Simulation summary

[r²SCAN] LaFeAsO (P4/nmm), at 300 K: lattice thermal conductivity along the a axis = 14 W/(m K), lattice thermal conductivity along the b axis = 14 W/(m K), c-axis lattice thermal conductivity = 6.1 W/(m K)
[HSE06 with spin–orbit coupling] ZrSe2 (P6_3mc, #186): Seebeck coefficient S (undoped, DOS scattering, 600 K) = 650 μV K⁻¹, Seebeck coefficient S (undoped, DOS scattering, 900 K) = 402 μV K⁻¹
[r²SCAN shifted to the HSE06 gap] KAmO4 (C2/c, #15): calculated excess of the optical onset over the energy gap = 0.00 eV, threshold energy for direct absorption of 10 per micrometer = 1.47 eV, direct-transition absorption coefficient α(589 nm) = 9.5 per μm, ideal PCE at 0.5 μm absorber thickness (direct transitions only) = 32.9 %
[r²SCAN] Fe2CoPt8 (C2/m): formation energy from the elements = -0.2 eV/atom
[r²SCAN] La2YIn9 (P4/mmm): ρλ figure of merit along the worst transport axis = 14.7 ×10⁻¹⁶ Ω m²
[r²SCAN] Mn3Sn2 (Pnma), dilute Si solute (remark: it replaces Sn; with a chemical potential of -0.08 eV for the replaced atom): heat of solution with respect to the pure elemental solute = -0.02 eV
[r²SCAN+rVV10] TiTeS (P3m1): V/N = 23 A^3/atom
[r²SCAN+rVV10] Rb2K2ZnP2 (R-3m): mean net atomic charge of Rb from Bader analysis = 0.73 e, mean net atomic charge of K from Bader analysis = 0.76 e, mean net atomic charge of Zn from Bader analysis = 0.07 e, mean net atomic charge of P from Bader analysis = -1.52 e
[r²SCAN] Ac3GeSe2 (Immm, #71): compression modulus = 60 GPa
[EAM (force field)] FePt3Cu2 (Cmmm): isotropic shear modulus μ (Hill approximation) = 53.24 GPa, Young's modulus (Voigt–Reuss–Hill average) = 146.7 GPa, VRH Poisson's ratio = 0.378, longitudinal acoustic velocity (polycrystalline average) = 4.042 km/s, aggregate shear-wave velocity V_S = 1.792 km/s, Debye temperature (elastic) = 257.2 K
[PBE0] ZrSiO4 (I4_1/amd, #141), oxygen–silicon divacancy (remark: v_O–v_Si can rearrange into a lower defect): transition level ε(2-/3-) measured from the VBM = 6.15 eV
[HSE06 with independent particles] K2CoPt2S4 (C2/m, #12): ion-clamped IPA dielectric constant computed on HSE06 bands = 5.75, HSE06 absorption coefficient at 248 nm = 56.54 per μm
[r²SCAN] CaThN2 (I4_1/amd, #141): ΔE(VB1–VB2) = 0.00 eV
[r²SCAN] La3Al2Si2 (C2/m, #12): CIELAB lightness L* = 76, a* = -2, b* = 2, chroma in the CIE L*a*b* colour space = 3
[r²SCAN] Sc2CuGe (P21/m): average atomic basin volume of scandium from Bader analysis = 12.2 Å3, average atomic basin volume of copper from Bader analysis = 21.8 Å3, average atomic basin volume of germanium from Bader analysis = 27.4 Å3
[r²SCAN with spin–orbit coupling] TbIr3B2 (P6/mmm, #191) (remark: The undoped crystal's own electrons and holes change the coefficient by 10 μV/K or more up to 10²¹ per cm³ at 300 K, up to 10²¹ at 600 K and up to 10²¹ at 900 K, and the second set's often at heavier doping and lower temperature too. Those values, of which some even have their sign reversed, hang on the overlap, and on giving electrons and holes the same relaxation time. r2SCAN can close a real gap. In the DFT code and without spin-orbit coupling, HSE06 gives these bands no gap): undoped conductivity σ along lattice vector a divided by scattering time τ at 300 K = 200 ×10¹⁸ per Ω m s, undoped conductivity σ along lattice vector a divided by scattering time τ at 600 K = 190 ×10¹⁸ per Ω m s, undoped conductivity σ along lattice vector a divided by scattering time τ at 900 K = 190 ×10¹⁸ per Ω m s, intrinsic σ/τ along c at 300 K = 670 ×10¹⁸ per Ω m s, intrinsic σ/τ along c at 600 K = 700 ×10¹⁸ per Ω m s, intrinsic σ/τ along c at 900 K = 710 ×10¹⁸ per Ω m s